Calculated properties

| Formula | Space group | Theory | Remark | Net magnetic moment [μB per formula unit] |
|---|---|---|---|---|
| cubic Fe$_{3}$Pd | Fm$\bar{3}$m, no. 225 | PBEsol | - | 8.71 |
| CeOF | P63/mmc | r2SCAN | another spin order may be lower | 1.00 |
| tetragonal LiNa$_{5}$O$_{2}$S | P4/mmm, no. 123 | r2SCANh | - | 0.00 |
| orthorhombic Nb$_{2}$Se$_{4}$Sr | P2$_{1}$2$_{1}$2$_{1}$, no. 19 | r2SCAN+rVV10 | - | 0.00 |
| orthorhombic barium metaniobate | C222$_{1}$, no. 20 | r2SCANh | - | 0.00 |
| triclinic GeK$_{2}$Se$_{3}$ | P$\bar{1}$, no. 2 | r2SCAN | - | 0.00 |
| monoclinic B$_{2}$CrF$_{2}$LiO$_{4}$ | C2/c, no. 15 | r2SCAN+U | - | 0.00 |
| hexagonal Au$_{3}$Pd$_{2}$Y$_{3}$ | P$\bar{6}$2m, no. 189 | r2SCAN | - | 0.00 |
| La3Cr2N6 | I4/mmm | r2SCAN | - | 0.00 |
| trigonal BaPt$_{3}$Sc | P$\bar{3}$m1, no. 164 | r2SCAN+rVV10 | - | 0.00 |
| AlHf3N2 | P63/mmc | r2SCAN | - | 0.00 |
| rhombohedral IrKLi$_{6}$O$_{6}$ | R$\bar{3}$m, no. 166 | r2SCAN | the magnetic order is undecided | 2.00 |
| rhombohedral As$_{7}$Cs$_{4}$Cu$_{12}$O$_{32}$Rb$_{8}$Sb | R3m, no. 160 | r2SCAN | - | 0.00 |
| Cu3AuI6 | C2/m | r2SCAN+rVV10 | - | 0.00 |
| monoclinic Ni$_{2}$S$_{5}$Sr$_{2}$Zr | C2/m, no. 12 | r2SCAN | - | 0.00 |
| triclinic Cu$_{9}$Na$_{6}$O$_{32}$P$_{8}$ | P$\bar{1}$, no. 2 | r2SCAN+U | the magnetic order is undecided | 1.00 |